| compound | symmetry | functional | remark | total magnetic moment [μB per formula unit] |
|---|---|---|---|---|
| Ti5Mn4Fe | P4/mmm | DFT (r2SCAN) | - | 3.94 |
| V2OSeI2 | P4mm | DFT-PBE | another spin order may be lower | 3.20 |
| MnVO4 | Cmmm | DFT (LDA) | - | 2.96 |
| Ba2AuP | R-3m | DFT (r2SCAN) | - | 0.00 |
| hulsite (Fe3O2(BO3)) | - | r2SCAN+U | - | 0.00 |
| GdAg18Rh5F36 | C2/m | DFT (r2SCAN) | the magnetic order is undecided | 7.00 |
| CsBeVS3 | Cmcm | DFT (r2SCAN) | - | 0.00 |
| Cd3CoSe4 | Amm2 | DFT-PBE | another spin order may be lower | 3.00 |
| SiSe2 | I-42d | r2SCAN+rVV10 | - | 0.00 |
| CdAsSe2Br | C2/m | r2SCAN+rVV10 | - | 0.00 |
| Sr2MnF6 | P42/mnm | r2SCAN+U | - | 5.00 |
| LaCuW2O8 | P-1 | DFT (r2SCAN) | - | 0.00 |
| MnTiBr6 | R-3 | hybrid DFT (HSE06) | another spin order may be lower | 5.00 |
| Mn4N3 | I4/mmm | vdW-DF2 | - | 8.25 |
| Nd4PTe3 | Cmmm | DFT (r2SCAN) | 4f moments left out | 0.00 |
| Fe9CoPtPd | Pm | DFT-PBEsol | another spin order may be lower | 26.44 |
| FeIr5 | Cmmm | DFT (LDA) | - | 0.00 |
| Mg2Co2Pb | P4/mbm | DFT-PBEsol | another spin order may be lower | 1.07 |
| MnO | P4_2/mmc | hybrid DFT (HSE06) | another spin order may be lower | 4.94 |
| PdPtI4 | P-1 | r2SCAN+rVV10 | - | 0.00 |
| ScTi4Te8 | R-3m | r2SCAN+rVV10 | - | 0.00 |
| CdZnSb2 | P2_12_12_1 | DFT (r2SCAN) | - | 0.00 |
| BaSnSb2S6 | C2/c | DFT (r2SCAN) | - | 0.00 |
| MgCoF4 | Cmmm | LAK | another spin order may be lower | 3.0 |